NaUCl5 in C2/c by r2SCAN+U => atomic volume 31.7 Å³ per atom
monoclinic LaAg$_{3}$Sn$_{2}$ in #12 by r²SCAN => average partial charge on lanthanum by Bader partitioning 1.49 e, average partial charge on silver by Bader partitioning -0.31 e, average partial charge on tin by Bader partitioning -0.28 e
SrCaPt8B2 in P6/mmm by r²SCAN => volumetric mass density 14.40 g cm⁻³, formation energy with respect to competing phases -10 meV per atom, E$_{coh}$ 5.85 eV per atom, total DOS at the Fermi energy 0.45 per eV per atom
monoclinic LaSmTa$_{2}$O$_{8}$ in #4 by r²SCAN => shear modulus of elasticity 52 GPa, Young's modulus 140 GPa
Sc$_{3}$Si$_{5}$ contact on O-terminated diamond(100) by r²SCAN => specific interface energy γ$_{i}$ -3.37 J/m^2
tetragonal BaCaSr$_{4}$In$_{2}$O$_{2}$ in #139 by MACE-MPA-0 (machine-learned potential) => bulk modulus 39 GPa
monoclinic InNbS$_{3}$ in #11, +0.5% (100) biaxial strain by r2SCAN+D3(BJ) => electronic density of states near the Fermi level (within about 0.2 eV) 0.201 states/eV per atom, strain-induced change in total energy 0.308 meV per atom, ⟨σ$_{∥}$⟩ (tension positive) 0.596 GPa
PbAlO(BO3) in Pnma by AM05 => elastic stiffness coefficient c$_{33}$ 132 GPa, elastic stiffness coefficient c$_{44}$ 81.2 GPa, elastic stiffness coefficient c$_{66}$ 56.3 GPa
trigonal SrMgZn$_{2}$Ga$_{2}$ in #164 by r²SCAN => absolute value of eQV_zz/h at the magnesium nucleus 0.498 MHz, max. NQR freq. (Mg) 0.149 MHz, zinc electric field gradient (V$_{zz}$) 5.26 ×10²¹ V/m², EFG asymmetry parameter η at the Zn site 0.00, absolute value of eQV_zz/h at the zinc nucleus 15.5 MHz, max. NQR freq. (Zn) 4.65 MHz
tetragonal NbNi$_{6}$Ga in #123 by BEEF-vdW => calculated bandgap energy 0.00 eV
hexagonal CaRh$_{3}$SiGe in #187 by PET-OMAD-S (machine-learned potential) => atomic volume 16.3 Å³ per atom
tetragonal MgAl$_{2}$SnP$_{4}$ in #82, temperature: 300, grain: 20 by r²SCAN => lattice contribution to the thermal conductivity at room temperature, maximized over direction (Boltzmann equation, r2SCAN functional) 25.97 W m-1 K-1, direction-averaged phonon thermal conductivity of the isotopically pure crystal at room temperature from the Boltzmann transport equation with r2SCAN 26.27 W m-1 K-1, four-phonon contribution to the total scattering rate of heat-carrying phonons at room temperature (BTE, r2SCAN) 5.2 %, Λ$_{50}$ at room temperature (phonon BTE, r2SCAN) 276.1 nm, κ$_{ph}$,a (300 K, r2SCAN BTE) 25.97 W m-1 K-1, component of the lattice thermal conductivity tensor along b at room temperature (DFT-r2SCAN, BTE) 25.97 W m-1 K-1
orthorhombic YIrSb in #62 by r²SCAN (remark: metallic, and in good metals electrons carry most of the heat) => B/G ratio 2.60, longitudinal wave velocity 4.42 km/s, transverse speed of sound 2.23 km/s, average sound velocity 2.50 km/s, θ$_{D}$ 269 K, minimal lattice thermal conductivity (k$_{min}$) 0.64 W m-1 K-1
triclinic La$_{2}$MgMoO$_{6}$ in #2 by r2SCAN+U => energy above the convex hull 0.0 meV per atom, volumetric mass density 6.47 g cm⁻³
monoclinic Y$_{5}$Sc$_{4}$Mg in #10 by r²SCAN => shear modulus of elasticity 27.3 GPa, Young's modulus 68.3 GPa, lateral contraction ratio ν 0.25, volumetric mass density 3.71 g cm⁻³, hydrostatic bulk modulus 45.6 GPa, A$_{U}$ 0.56
MgRhGa2 in P21/c by r²SCAN => L* value 77, CIE 1976 a* coordinate 1, b* 1, C* value in CIELAB color space 2